Simulation summary

Rh$_{2}$HfMg (P4/mmm) / r2SCAN (remark: metallic, and in good metals electrons carry most of the heat) / B/G: 2.11 / longitudinal elastic wave velocity (v$_{l}$): 4.86 km/s / S-wave velocity V$_{S}$: 2.62 km/s / mean acoustic wave velocity: 2.92 km/s / Debye characteristic temperature: 345 K / κ$_{L}$,min: 0.88 W/(m·K)